Within mTASK, orthorhombic ordered Cd<sub>0.25</sub>Mg<sub>0.75</sub>Te (space group Pmm2, No. 25) is found to have a hole mass (harmonic mean over directions) of 0.660 m_e. rhombohedral Al1 Ga3 Mg2 O8 (space group R3m, No. 160) was studied in DFT-PBEsol, where its hole mass (harmonic mean over directions) equals 1.461 m_e, its shear modulus (Hill average) equals 84.77 GPa, its Young's modulus (Hill average) equals 219.8 GPa, its elastic constant C11 equals 319.9 GPa and its elastic constant C12 equals 127.0 GPa.